Calculated properties

With PET-OMat-S (machine-learned potential), we obtain for CsKRb2Mg4Bi4 (I4mm) a Voigt–Reuss–Hill shear modulus of 10.15 GPa, a VRH Young's modulus of 25.26 GPa, an elastic stiffness c11 of 37.83 GPa, an elastic stiffness c12 of 9.01 GPa, an elastic stiffness c13 of 9.55 GPa and an elastic stiffness c33 of 21.25 GPa.